Simulation summary

## Rb2TcBrCl5 [I4mm]
r2SCAN+rVV10 results
E above hull: 4 meV per atom
E_coh per atom: 3.49 eV atom⁻¹
mass density: 3.52 g/cm3

## KLi(NH2)2 [Pnma]
r2SCAN+rVV10 results
pressure derivative of the band gap: 139 meV/GPa
calculated derivative of the band gap with respect to ln V: -3.76 eV
calculated logarithmic volume derivative of the minimum direct bandgap: -3.76 eV
bulk modulus of elasticity: 27.0 GPa

## AlN [R3m], p-type transport
r2SCAN + spin-orbit coupling results
Seebeck coefficient at 600 K and a carrier concentration of 1e+18 cm⁻³: 764 μV K⁻¹
Seebeck coefficient at 600 K and a carrier concentration of 1e+19 cm⁻³: 566 μV K⁻¹
Seebeck coefficient at 600 K and a carrier concentration of 1e+20 cm⁻³: 371 μV K⁻¹
Seebeck coefficient at 600 K and a carrier concentration of 1e+21 cm⁻³: 194 μV K⁻¹

## SrCa2HgF8 [Pmmm]
r2SCAN results
number of electrons in occupied 5d states per Hg atom: 9.9
occupied Hg 5d band center relative to the valence band maximum: -3.24 eV
number of electrons in occupied 2p states per F atom: 5.8
occupied F 2p band center relative to the valence band maximum: -1.76 eV

## CrCo2Os [Cmcm]
r2SCAN results
unscreened intraband plasma energy: 3.66 eV
minimum unscreened ħω_p over polarizations: 2.85 eV
lowest plasmon energy: 22.86 eV
percentage of solar radiation absorbed by an opaque slab: 34 %
luminous transmittance of a 10 nm thick film: 7 %
bandwidth of hyperbolic dispersion: 0.00 eV

## Y3AgAu [Cmcm]
r2SCAN results
cell volume per atom: 25.4 Å³/atom

## zircon-type ZrSiO4, F–N defect pair (F_O–N_O)
PBE0 results
remark: F_O–N_O(+5) may not be converged; the host may rearrange around F_O–N_O(+5)
(2+/5+) charge transition level above the VBM: 1.28 eV

## ReAu3Cu [C2/c], (100) biaxial strain, ε∥ = -3%, ε⊥ = 0
HSE06 results
remark: doubtful
strain energy per atom: 39.41 meV per atom
average in-plane stress (tensile positive): -14.33 GPa

## BaRhSn [P4/nmm]
r2SCAN results
Ba 5d contribution to N(EF) in states per eV per Ba atom: 0.92
Rh 4d contribution to N(EF) in states per eV per Rh atom: 0.88
Sn 5s contribution to N(EF) in states per eV per Sn atom: 0.021
Sn 5p contribution to N(EF) in states per eV per Sn atom: 0.54

## Y2Co2Se5 [Cm]
r2SCAN+rVV10 results
formation energy from the elements: -1.31 eV atom⁻¹

## BaAuZnSn2 [I-4m2]
r2SCAN results
Zn quadrupolar coupling magnitude: 8.33 MHz
max. NQR freq. (Zn): 2.50 MHz
Sn-site Vzz: 8.30 ×10²¹ V/m²
Sn quadrupolar asymmetry parameter ηQ: 0.34

## Zn2Ge3O8 [P4332], p-type transport
r2SCAN + spin-orbit coupling results
Seebeck coefficient at 600 K and a carrier concentration of 1e+18 cm⁻³: 832 μV K⁻¹
Seebeck coefficient at 600 K and a carrier concentration of 1e+19 cm⁻³: 633 μV K⁻¹
Seebeck coefficient at 600 K and a carrier concentration of 1e+20 cm⁻³: 435 μV K⁻¹
Seebeck coefficient at 600 K and a carrier concentration of 1e+21 cm⁻³: 239 μV K⁻¹

## In2C3Te3 [P3m1], temperature: 300
HSE06+D3 results
κph at 300 K along the most thermally conductive direction, from the BTE at the HSE06 level: 85.52 W/m-K
average lattice thermal conductivity without isotope scattering at 300 K from the Boltzmann transport equation using HSE06: 61.47 W/m-K
4-phonon scattering normalised by total scattering for heat-transporting modes at 300 K (phonon Boltzmann equation, HSE06 hybrid DFT): 3.6 %
cutoff MFP giving half of the total lattice thermal conductivity at 300 K by the BTE with the HSE06 hybrid functional: 133.3 nm
a-axis lattice thermal conductivity at 300 K (BTE, HSE06): 85.52 W/m-K
phononic thermal conductivity κph parallel to the crystallographic b axis at 300 K from the BTE at the HSE06 level: 85.52 W/m-K

## HoTi2Ga4 [I4/mmm]
r2SCAN results
Ti-site Vzz: -2.46 ×10²¹ V/m²
Ti quadrupolar asymmetry parameter ηQ: 0.00
Ti quadrupolar coupling magnitude: 14.7 MHz
max. NQR freq. (Ti): 3.15 MHz
Ga-site Vzz: -6.55 ×10²¹ V/m²
Ga quadrupolar asymmetry parameter ηQ: 0.38

## Nb6CuAsP [P-6], -1.2% equibiaxial strain in (0001)
PBEsol+DMFT results
largest lasting magnetic moment of any d shell in the paramagnetic regime: 0.160 Bohr magnetons
highest instantaneous on-site magnetic moment of the d electrons: 1.746 Bohr magnetons
quasiparticle mass enhancement: 1.115

## Au2GaAl [R3m]
r2SCAN results
interband ε2 at 0.5 eV: 61
interband ε2 at 0.75 eV: 43
interband ε2 at 1 eV: 57
interband ε2 at 1.25 eV: 47
interband ε2 at 1.5 eV: 34
interband ε2 at 2 eV: 18

## AgMgRhF6 [P-31c]
r2SCAN results
electron Fröhlich parameter αe: 8.10
Fröhlich α (holes): 7.47
effective LO phonon energy ħω_LO: 38 meV

## Ba4Cu3TiO9 [Pm-3n]
r2SCAN results
pressure derivative of the band gap: -0.2 meV/GPa
calculated derivative of the band gap with respect to ln V: 0.03 eV
calculated logarithmic volume derivative of the minimum direct bandgap: 0.07 eV
logarithmic derivative of the magnetic moment with respect to volume: 0.41
bulk modulus of elasticity: 131 GPa

## Zr3CuN [Cmcm]
PBEsol results
Debye temperature from elastic constants: 421.4 K

## Ba3As2P [P-62m]
strained cells' levels (r2SCAN, without spin-orbit coupling) results
electron deformation potential: 3.1 eV

## CaRuSn [P4/nmm]
r2SCAN results
number of electrons in occupied 4d states per Ru atom: 7.8
Ru 4d-band center vs. EF (occupied states): -1.65 eV
number of electrons in occupied 5s states per Sn atom: 1.5
Sn 5s-band center vs. EF (occupied states): -7.56 eV
number of electrons in occupied 5p states per Sn atom: 3.1
Sn 5p-band center vs. EF (occupied states): -2.53 eV

## cubic Sc2O3, Al–N defect pair (Al_Sc–N_O)
PBE0 results
remark: the host may rearrange around Al_Sc–N_O(+3)
pair binding energy for Al_Sc^× + N_O^••• → (Al_Sc-N_O)^••• (energy released on pairing): 0.98 eV

## MgRh2S4 [Fd-3m], on the lattice of MnRh2S4
PBEsol results
Voigt–Reuss–Hill shear modulus: 25.35 GPa
VRH Young's modulus: 71.91 GPa
C11: 164.1 GPa
C12: 138.8 GPa
C44: 40.24 GPa

## Co3(AsO4)2 [P21/c]
r2SCAN+U results
bulk modulus: 105 GPa